Task: estimate the DFT-PBEsol result for MoMn2Al [Fm-3m].
Answer: cell volume V (16 atoms) 197.6 Å³